First-principles data

face-centered cubic platinum by PBE → cell volume V (4 atoms) 62.49 Å³, volume per atom 15.62 Å³
WMoN2 in P63/mmc by PBEsol → cell volume V 79.27 Å³, number of atoms in the cell 8
Mg₄ZrAg intermetallic in P4/mmm, no. 123 by SCAN → cell volume V (6 atoms) 123.1 Å³
Pd in Fm-3m by CHGNet 0.3.0 (machine-learned potential) → cell volume V (4 atoms) 61.78 Å³
PbGa intermetallic in I4̄m2, no. 119 by PBE → cell volume V (4 atoms) 106.8 Å³
ruthenium aluminum germanide (Ru₄Al₃Ge₃) in Cmmm, no. 65 by PBEsol → cell volume V 275.0 Å³, number of atoms in the cell 20
NbIr in Pnma by r²SCAN → cell volume V (Z = 4) 129.4 Å³, volume per atom 16.18 Å³
hafnium vanadium oxide (HfVO₄) in P2₁/c, no. 14 by PBEsol → cell volume V 131.7 Å³, number of formula units Z 2